tetragonal Ti4AlBi2 in I4/mcm was studied in DFT (r2SCAN), where its incompressibility equals 84 GPa.